Calculated properties

At the DFT-PBEsol level, a neutral Br-on-Ge antisite defect (Br_Ge) in Cs2GeBr6 (Fm-3m, cubic) (relative to the pure elements, supercell of 36 atoms) shows a formation energy E_f of 3.85 eV. According to hybrid DFT (HSE06), SrAg2GeS3Se (P2_1, monoclinic) has a density ρ of 4.822 g/cc, an average nearest-neighbor distance ⟨dNN⟩ of 2.413 Å, an a-axis lattice constant of 7.132 Å, a lattice constant b of 6.854 Å, a c-axis lattice parameter of 7.765 Å and an interaxial angle β in the conventional cell of 90.83 degrees. At the DFT (r2SCAN) level, Ca4Ag3In (R-3m, rhombohedral) shows a bulk modulus B0 of 40 GPa. At the hybrid DFT (HSE06) level, MgBeSe2 (I-42d) shows a calculated Eg^dir of 3.65 eV, a calculated Eg (with SOC) of 3.52 eV, a density ρ of 3.72 g/cc and a formation energy ΔEcp relative to the most competing phases of 45 meV atom⁻¹. According to r2SCAN+D3, ZrCl4 (P2/c, monoclinic) has an E_f of -2.15 eV per atom. Experiment gives it a formation enthalpy of -980.5 kJ/mol (single crystal, 298 K). At the DFT (r2SCAN) level, Ca4RhAu2 (R-3m, rhombohedral) shows a color coordinate L* of 85, a redness (a*) of -2, a CIELAB b* (+ yellow, − blue) of 0.00 and a chroma C* of 2. According to Boltzmann equation in the hybrid HSE06, LiCu5V2S8 (P-42m) (temperature: 300) has an average lattice thermal conductivity at 300 K from the Boltzmann transport equation (HSE06) of 5.91 W/mK, a HSE06 lattice thermal conductivity along the least conductive direction at 300 K of 3.44 W/mK, a κ_lat anisotropy (most conductive over least conductive direction) at T = 300 K in HSE06 of 2.1, a HSE06 average phonon linewidth-to-frequency ratio at 300 K of 2.2 % and a κC/(κP + κC) at 300 K (phonon BTE, HSE06) of 1.54 %. At the r2SCAN+rVV10 level, Rb3H2I (P-3m1) shows an effective mass of holes in the a–b plane of 3.3 m_e and a hole effective mass along [001] of 2.1 m_e. At the HSEsol level, Cs3TaSe4 (I-42m) shows a volume of 49.3 Å³ per atom. According to DFT (r2SCAN), CaNi4Ge6 (I-42m, tetragonal) has a bulk modulus B0 of 113 GPa. At the DFT (LDA) level, Cd2Zn4S2TeSe3 (C2, monoclinic) shows a hole eff. mass (directional harmonic avg.) of 0.188 m_e. According to DFT (r2SCAN), Sr2Ni12P7 (P-6) has a width of the photon-energy range with hyperbolic dispersion of 0.00 eV and a ⟨ε2^inter⟩ (800–2500 nm) of 39. According to DFT (r2SCAN), the (1 0 0) facet of BaTi2O5 (Pnma, orthorhombic) (top layer Ba, then O and O) has a shift of the outer Ba atoms toward the vacuum, relative to the slab midplane of -0.53 Å. According to DFT (r2SCAN), HfNbO4 (I4_1md, tetragonal) has an E_f of -3.21 eV per atom. According to PET-MAD-S 1.6 (machine-learned potential), TaVSi4 (Cm, monoclinic) has a lowest Γ-point phonon frequency excluding acoustic modes (imaginary reported as negative) of 132.5 cm-1. According to r2SCAN+rVV10, LiGeSbTe3 (P3m1, trigonal) has a volume of 27.6 Å³ per atom. According to DFT (r2SCAN), BaSrCa2Zn (P4/mmm, tetragonal) has a 450 nm reflectance of 55 %, a 550 nm reflectance of 51 %, a 633 nm reflectance of 56 % and a 650 nm reflectance of 59 %. At the DFT (r2SCAN) level, Sr3Ag3Sn8 (C2/m, monoclinic) shows a mean Bader charge on strontium atoms of 1.38 e, a mean Bader charge on silver atoms of -0.43 e and a mean Bader charge on tin atoms of -0.36 e. At the hybrid DFT (HSE06) level, LuCuOTe (P4/nmm, tetragonal) shows a lowest Γ-point phonon frequency excluding acoustic modes (imaginary reported as negative) of 45.17 cm-1. According to DFT (r2SCAN), LaAgC (C2/m, monoclinic) (remark: metallic, and in good metals electrons carry most of the heat) has a bulk modulus divided by modulus of rigidity of 3.18, a longitudinal sound velocity vL of 3.70 km s⁻¹, a shear sound velocity of 1.74 km s⁻¹, a vm of 1.96 km s⁻¹, a θD of 212 K and a theoretical minimum κL of 0.53 W/mK. According to DFT (r2SCAN), La2TaIr3Si4 (P-4m2, tetragonal) has a ρλ product along the least favorable axis of 27.3 ×10⁻¹⁶ Ω m². According to SevenNet-0 (machine-learned potential), Co2PdNi (P-6m2, hexagonal) (remark: without LO-TO splitting) has a top zone-centre optical mode of 303 cm-1. According to DFT (r2SCAN), YPdGa3 (Pnma, orthorhombic) has an EFG tensor eigenvalue Vzz for Y of 2.99 ×10²¹ V/m², a η of the EFG at Y of 0.65, an EFG tensor eigenvalue Vzz for Pd of 1.73 ×10²¹ V/m², a η of the EFG at Pd of 0.88, a Pd quadrupolar coupling constant CQ (absolute value) of 27.6 MHz and a position of the highest-frequency peak in the palladium NQR spectrum of 7.44 MHz. According to DFT (r2SCAN), Ba2CdBiAs (Cmc21) (remark: doubtful: the gap is so narrow that the bands may be inverted) has a me* of 0.10 m_e.